DFT results

Ir2 Pd1 S4 (Pnma, orthorhombic); r²SCAN + spin-orbit coupling; valence spin splitting 0.00 meV; valence spin splitting coefficient α 0.00 eV Å; conduction spin splitting 0.00 meV; conduction spin splitting coefficient α 0.00 eV Å